DFT results

Sn₄Si₄C₅Ge₃ (space group P3m1, no. 156) by rev-vdW-DF2 => unit cell volume 278.1 Å³, number of atoms in the cell 16
Rb₂CuAuO₄ (space group Amm2, no. 38) by r²SCAN => cell volume 331.0 Å³, number of atoms in the cell 16, volume per atom 20.69 Å³